Pd2Cd5Ag in Cmmm; DFT-PBEsol; unit cell volume: 281.9 Å³; number of atoms in the cell: 16; volume per atom: 17.62 Å³